Simulation summary

Formula, Symmetry, Case, Functional, Remark, Result
TaVPt2Al2, P-4m2, -, vdW-DF-C09, -, frequency of the lowest Γ-point optical mode (negative values denote imaginary frequencies) 114.5 cm⁻¹
B₉Li₄S₉, P1̄, -, r2SCAN meta-GGA, -, energy above the hull (EAH) 0.0 meV atom⁻¹; cohesive energy 4.80 eV/atom; theoretical density 1.78 g cm⁻³
Si₃Ti₂, Fmmm, -, r2SCAN meta-GGA, -, Im ε_inter at ħω = 3 eV 16; Im ε_inter at ħω = 5 eV 17
CaO₄V₂, I4₁/a, -, r2SCAN+U, -, E_form -2.74 eV/atom
BiSbSe₂Y₄, P2/m, -, r2SCAN+rVV10, -, ε′(633 nm) 5.6; imaginary part of the dielectric function at 633 nm 6.3
amorphous Al₄₂.₈₆N₁₄.₂₉O₄₂.₈₆, -, "fluorine substitutional on oxygen, mean over sites, Fermi level at the valence band's top, against F2 molecules and O2 molecules", HSE06 hybrid DFT, this method failed its lab check in oxides; a learned potential made the glass, defect formation energy (q = +1) -2.19 eV; defect formation energy (q = 0) 2.14 eV
substitutional Zn on the Ga/In site at the TiN(001)/In₀.₅Ga₀.₅As(001) interface, -, 1.44×10¹⁴ per cm², r2SCAN meta-GGA, the Fermi level reaches a band edge; an idealized interface; this method failed its lab check on Si and Ge, n-type Schottky barrier height 0.36 eV; SBH for holes -0.07 eV
TaNbCo4Al2, P4/mmm, -, DFT (PBEsol), -, DOS near EF (about ±0.2 eV) 0.414 states/eV per atom; largest on-site spin moment 0.984 μ_B; MCA energy (positive for easy-axis anisotropy) 0.016 meV atom⁻¹; magnetocrystalline anisotropy energy density (positive for an easy axis) 0.204 MJ/m³; orbital magnetic moment μL of the most magnetic species 0.044 μ_B
Pm2ScRhO6, P21/c, -, r2SCAN meta-GGA, 4f levels left out, energy above the hull (EAH) 2 meV atom⁻¹; theoretical density 7.17 g cm⁻³
AgAs₂Sm, Pnma, -, r2SCAN meta-GGA, -, band center ε_4p − EF of occupied As states -2.84 eV
antimonene on WSe2, -, -, r2SCAN+rVV10 with HSE06 band edges, -, conduction band lineup (antimonene measured from WSe₂) 0.0890 eV
AlHf₇N₂, Fm3̄m, -, WC, -, DOS near EF (about ±0.2 eV) 0.842 states/eV per atom
PrRh3B, Pm-3m, -, r2SCAN meta-GGA, -, "ħω_p 3.70 eV; vF,rms 3.83 ×10⁵ m/s; ρ0 × λ 16.7 ×10⁻¹⁶ Ω m²; transport spin polarization -30 %"
Ca₂Sb₂Sr, P3̄m1, at 300 K, r2SCAN+rVV10, -, lattice thermal conductivity κL 3.1 W/(m K); isotopically pure lattice thermal conductivity 3.1 W/(m K); lattice thermal conductivity at a crystallite size of 100 nm 2.1 W/(m K); lattice thermal diffusivity αL 2.8 mm²/s; constant-volume volumetric heat capacity ρc_v 1.11 MJ/(m³ K); heat-capacity-weighted anharmonic phonon linewidth as a percentage of frequency 1.5
SSe₂Sr₃, P3̄m1, -, r2SCAN meta-GGA, -, frequency of the lowest Γ-point optical mode (negative values denote imaginary frequencies) 79.66 cm⁻¹
NiS₂Ti₆, P6̄2m, -, r2SCAN meta-GGA, -, dNN(Ti–Ni) 2.39 Å; dNN(Ti–S) 2.53 Å
AsF₃IRb, P1̄, -, r2SCAN shifted to the HSE06 gap, -, "refractive index (589 nm, 4° from c) 1.72; refractive index at 589 nm in a direction 40° from the b axis 1.89; refractive index n at 25° from [100] (λ = 589 nm) 1.92"
Al₄Br₄S₂SeTe, P1, -, rVV10, -, volume per atom 28.6 Å3/atom
Al₃Ga₄InN₈, Cm, "magnesium substitutional on aluminum (site 3 of 3), 1 in 9", HSE06 hybrid DFT, doubtful, total magnetic moment per cell 0.252 μ_B; largest on-site spin moment 0.077 μ_B
LaNi5P2, Immm, -, r2SCAN meta-GGA, -, second-order elastic constant C11 243 GPa; second-order elastic constant C12 98.7 GPa; second-order elastic constant C13 112 GPa; second-order elastic constant C22 326 GPa; second-order elastic constant C23 72.0 GPa; second-order elastic constant C33 260 GPa
S₃SeZn₄, R3m, at 600 K, r2SCAN meta-GGA, -, median mean free path of heat-carrying phonons 100 nm; median vg (heat carriers) 2.6 km/s; median τph (heat carriers) 37 ps
H₈N₄RbY, C2/c, -, r2SCAN meta-GGA, -, electron occupation of the 4p subshell per rubidium atom 6.0; occupied Rb 4p band centre relative to the VBM -10.00 eV; electron occupation of the 4d subshell per yttrium atom 1.2; occupied Y 4d band centre relative to the VBM -2.16 eV; electron occupation of the 2p subshell per nitrogen atom 4.4; occupied N 2p band centre relative to the VBM -2.62 eV
SrFeBi2O6, R3, +3% uniaxial strain along [0001], PBEsol+DMFT, -, largest persistent d-electron local moment in the paramagnet 4.711 μ_B; max. instantaneous d moment 4.740 μ_B
CsNdO₁₂P₄, P2₁, -, r2SCAN meta-GGA, -, second-order elastic constant C44 34.9 GPa; second-order elastic constant C55 26.0 GPa; second-order elastic constant C66 29.0 GPa; second-order elastic constant C15 2.6 GPa; second-order elastic constant C25 9.1 GPa; second-order elastic constant C35 -1.4 GPa
NNi₂Zr₄, Fd3̄m, -, r2SCAN meta-GGA, -, Zr root mean square displacement (1D RMSD) at 0 K 0.037 Å; Ni root mean square displacement (1D RMSD) at 0 K 0.051 Å; N root mean square displacement (1D RMSD) at 0 K 0.052 Å
As₂CsMg₄P, P4/mmm, -, AM05, -, volume per atom 26.4 Å3/atom
Cu2GeF6, P42/mnm, -, r2SCAN meta-GGA, -, average partial charge on copper by Bader partitioning 0.87 e; average partial charge on germanium by Bader partitioning 2.75 e; average partial charge on fluorine by Bader partitioning -0.75 e
Ir₂Ni₄Rh₃, C2/m, -, r2SCAN meta-GGA, -, "ħω_p 5.14 eV; vF,rms 3.34 ×10⁵ m/s; ρ0 × λ 7.19 ×10⁻¹⁶ Ω m²; minimum plasma frequency 4.36 eV; Drude plasma energy (maximum over directions) 6.25 eV; best-axis ρλ 5.03 ×10⁻¹⁶ Ω m²"
PbSb2O6-type CaSb2O6, P-31m, -4.5% biaxial strain in the (0001) plane, PET-OMat-S+D3(BJ) (machine-learned potential), -, "elastic strain energy 55.83 meV atom⁻¹; average in-plane normal stress (+ tensile, − compressive) -15.12 GPa"
CaGe₂MgRh, I4̄m2, -, r2SCAN meta-GGA, -, main component Vzz of the EFG tensor at Ca -0.01 ×10²¹ V/m²; main component Vzz of the EFG tensor at Mg 0.42 ×10²¹ V/m²; asymmetry parameter η of the Mg EFG tensor 0.00; abs(CQ) for Mg 2.02 MHz; position of the highest-frequency peak in the magnesium NQR spectrum 0.606 MHz; main component Vzz of the EFG tensor at Rh 0.45 ×10²¹ V/m²
CaCoPdSi₂, I4̄m2, -, r2SCAN meta-GGA, -, mean Ca Bader volume 12.8 Å³; mean Co Bader volume 14.6 Å³; mean Pd Bader volume 20.1 Å³; mean Si Bader volume 16.9 Å³
AgCeCl₈Na₂, P1̄, -, r2SCAN+rVV10, -, paramagnetic Curie–Weiss temperature -24 K